DFT results

[HSE06 hybrid DFT] calcium nitride [C2/m, No. 12], (100) slab, 4.9 Å film: conduction band minimum below the vacuum level = 2.11 eV
[r²SCAN+rVV10] Ag2GeHgSTe3 [Cm, No. 8]: single-axis rms displacement u_rms (Ag, 298 K) = 0.206 Å, single-axis rms displacement u_rms (Hg, 298 K) = 0.202 Å, single-axis rms displacement u_rms (Ge, 298 K) = 0.127 Å, single-axis rms displacement u_rms (Te, 298 K) = 0.150 Å, single-axis rms displacement u_rms (S, 298 K) = 0.142 Å
[r²SCAN+DMFT at 600 K with a fixed double counting, paramagnetic] CNTi6 [P-31c, No. 163]: gap in the paramagnetic DMFT spectral function = 0.0 eV, mass enhancement m*/m from DFT+DMFT = 1.17, γ_DMFT per f.u. = 17.3 mJ/(mol K²), largest equal-time local moment along one axis in DMFT = 1.58 μ_B, largest long-lived local moment along one axis in paramagnetic DMFT = 0.10 μ_B
[r2SCAN meta-GGA] NbTa4Ti [P-3m1, No. 164]: local magnetic moment on Ti = 0.54 μ_B, local magnetic moment on Nb = 0.11 μ_B
[r²SCAN+rVV10] FH4NO4SSn [P21/c, No. 14], (010) slab, H-terminated, with N beneath: surface energy σ = 0.29 J/m2
[r²SCAN and r²SCAN+rVV10] C10H20CaN2O8S2 [P-1, No. 2]: highest LO frequency of the IR-active modes = 3428 cm^-1
[r2SCAN meta-GGA] LaCrSe3 [Pnma], at 600 K: wavenumber below which vibrational modes carry 50% of the heat current = 54 cm^-1, wavenumber below which vibrational modes carry 90% of the heat current = 120 cm^-1
[HSE06 hybrid DFT] Mg2O5Te [Cmcm, No. 63]: onset energy of strong light absorption (abs. coeff. 10/μm) = 5.487 eV, reflectivity at 589 nm = 7.219 %, refractive index at 589 nm = 1.735, optical constant k at λ = 589 nm = 0.000, refractive index at 193 nm = 1.960, optical constant k at λ = 193 nm = 0.530